First-principles data

r²SCAN run on Na2AgAlAs2 (space group Ibam) finished: energy separation ΔE to the next valence band = 0.45 eV